SCAN predicts that ScPtAgIn [F-43m] has a unit-cell volume (16 atoms) of 285.5 Å³. r2SCAN+rVV10 gives CsLiSrI4 [P21/m] a volume of the conventional unit cell (Z = 2) of 578.3 Å³ and a volume per atom of 41.31 Å³. DFT-r2SCAN predicts that triclinic La17Sn6ReO36 [P1] has a unit cell volume of 1052 Å³, a number of atoms in the cell of 60 and a volume per atom of 17.54 Å³. DFT-r2SCAN gives ilmenite-type LiAsO3 [R-3] a conventional cell volume (hexagonal axes) of 288.6 Å³, a number of atoms in the cell of 30 and a volume per atom of 9.620 Å³. DFT-PBEsol predicts that Ca2W2N5 [C2/m] has a volume of the unit cell of 259.5 Å³ and a number of formula units Z of 2. r2SCAN+rVV10 predicts that Na10Se4S [I4/m] has a unit cell volume (30 atoms) of 750.6 Å³ and a volume per atom of 25.02 Å³. optB88-vdW predicts that monoclinic HfSSe [C2/m] has a cell volume V (Z = 4) of 285.8 Å³. PET-MAD-S 1.6 (machine-learned potential) predicts that rhombohedral Nb5W2 [R-3m] has a unit-cell volume (hexagonal axes) of 368.4 Å³ and a number of formula units Z of 3. PET-OMat-S (machine-learned potential) gives AuGaSe2 [I-42d] a volume of the unit cell (Z = 4) of 408.9 Å³. DFT-PBE gives hexagonal Ru4GeSi [P-6] a unit cell volume of 254.5 Å³ and a number of formula units Z of 3. DFT-HSE06 predicts that T′-La2CuO4 [I4/mmm] has a unit cell volume (Z = 2) of 200.2 Å³. DFT (LDA) predicts that SnGe [I-4m2] has a cell volume V of 88.22 Å³ and a number of formula units Z of 2. DFT-r2SCAN gives monoclinic Mg3In2Sn3 [C2] a unit-cell volume (Z = 2) of 400.0 Å³. DFT-r2SCAN gives Ca2Au2Al [C2/m] a conventional cell volume of 468.0 Å³ and a number of formula units Z of 4. SevenNet-0+D3(BJ) (machine-learned potential) predicts that Ca2ScNbO6 [P4/mmm] has a unit cell volume of 130.7 Å³ and a number of atoms in the cell of 10. DFT-r2SCAN gives monoclinic Li2SnSe3 [Cc] a unit cell volume (Z = 4) of 618.2 Å³ and a volume per atom of 25.76 Å³. DFT-PBEsol predicts that orthorhombic Ir2NiAgAl4 [Cmmm] has a unit cell volume (Z = 2) of 216.9 Å³. DFT-r2SCAN predicts that cubic Laves phase GdNi2 has a volume of the unit cell (Z = 8) of 364.8 Å³ and a volume per atom of 15.20 Å³. BLYP predicts that cubic Cs2CrF6 [Fm-3m] has a volume of the conventional unit cell (36 atoms) of 775.1 Å³. DFT-r2SCAN gives orthorhombic MgInSi [Pnma] a conventional cell volume of 254.3 Å³ and a number of formula units Z of 4. BEEF-vdW predicts that trigonal BaCaZn2Ge2 [P-3m1] has a unit cell volume of 152.3 Å³ and a number of atoms in the cell of 6. DFT-r2SCAN predicts that Heusler Co2FeGe [Fm-3m] has a unit cell volume (Z = 4) of 185.3 Å³. PW91 predicts that Au has a volume of the conventional unit cell (4 atoms) of 72.87 Å³ and a volume per atom of 18.22 Å³. DFT-r2SCAN gives orthorhombic Ca4ZnCd3Si4 [Imm2] a unit cell volume (24 atoms) of 549.9 Å³. DFT-HSE06 predicts that orthorhombic Ta3Ge2Si4 [C222] has a cell volume (Z = 2) of 268.3 Å³ and a volume per atom of 14.90 Å³. DFT-PBEsol gives orthorhombic Ag3In [Cmmm] a unit cell volume of 146.9 Å³, a number of formula units Z of 2 and a volume per atom of 18.37 Å³. MS-PBEl predicts that LaTi2Zn [P4/mmm] has a cell volume (Z = 1) of 80.36 Å³ and a volume per atom of 20.09 Å³. DFT-r2SCAN predicts that orthorhombic Ti6AuZn5 [Cmmm] has a unit cell volume of 374.6 Å³ and a number of atoms in the cell of 24. EAM (force field) predicts that trigonal TaMo5 [P-3m1] has a volume of the unit cell (6 atoms) of 95.61 Å³ and a volume per atom of 15.94 Å³. DFT-r2SCAN gives cubic Ti6Os7Al16 [Fm-3m] a unit cell volume of 1781 Å³, a number of formula units Z of 4 and a volume per atom of 15.35 Å³. DFT-PBE predicts that rhombohedral BiRuO3 [R3c] has a unit-cell volume (hexagonal axes, Z = 6) of 370.4 Å³. PET-OMAD-S (machine-learned potential) gives tetragonal SrCu [I4/mmm] a unit-cell volume (16 atoms) of 504.5 Å³ and a volume per atom of 31.53 Å³.